Calculated properties

rhombohedral Rh4AlSi3 (R3) by r2SCAN meta-GGA => plasma energy ħω_p along a 3.0 eV, plasma frequency ωp along c 3.2 eV
monoclinic Y2NiZn (P2_1/m) by r2SCAN meta-GGA => plasma energy ħω_p 3.0 eV, vF,rms 0.29 ×10⁶ m/s, density of states at the Fermi level for both spins 0.88 per eV per atom, EPC constant λ 0.55, transport electron-phonon coupling constant 0.55, phonon energy at which the cumulative transport electron-phonon coupling reaches half its total 13 meV
orthorhombic LaMg2Pd (Cmcm) by r2SCAN meta-GGA => plasma energy ħω_p along a 4.1 eV, Drude plasma frequency along b 2.1 eV, plasma frequency ωp along c 3.1 eV
tetragonal Mg3PtAu2 (P4/mmm) by r2SCAN meta-GGA => plasma energy ħω_p 7.7 eV, vF,rms 1.16 ×10⁶ m/s, density of states at the Fermi level for both spins 0.28 per eV per atom, EPC constant λ 0.33, transport electron-phonon coupling constant 0.37, phonon energy at which the cumulative transport electron-phonon coupling reaches half its total 7.3 meV